Simulation summary

Task: estimate the r²SCAN result for L12 Ga$_{3}$Lu.
Answer: unit cell volume (Z = 1) 72.16 Å³ and volume per atom 18.04 Å³

Q: What does PET-OMat-S (machine-learned potential) give for PtTi (P4/nmm, tetragonal)?
A: The cell volume is 65.04 Å³, the number of atoms in the cell is 4 and the volume per atom is 16.26 Å³.

Task: estimate the r²SCAN result for Sc2CSb (R-3m).
Answer: unit cell volume (hexagonal axes) 216.7 Å³ and number of atoms in the cell 12

Task: estimate the r2SCAN+U result for ScNiF$_{6}$ (C2, monoclinic).
Answer: unit-cell volume 187.8 Å³ and number of formula units Z 2

Q: What does GGA-PBEsol give for InNi$_{2}$U$_{2}$ (P4/mbm, tetragonal)?
A: The cell volume V is 182.2 Å³ and the number of atoms in the cell is 10.

Task: estimate the vdW-DF3-opt2 result for wurtzite ZnS (P6$_{3}$mc, hexagonal).
Answer: cell volume V (Z = 2) 78.29 Å³ and volume per atom 19.57 Å³

Q: What does MS-PBEl give for ZrSi (P2$_{1}$/m, monoclinic)?
A: The volume of the conventional unit cell is 70.58 Å³, the number of formula units Z is 2 and the volume per atom is 17.65 Å³.

Task: estimate the PET-OMat-S (machine-learned potential) result for fcc Ti.
Answer: volume of the unit cell 68.94 Å³ and number of atoms in the cell 4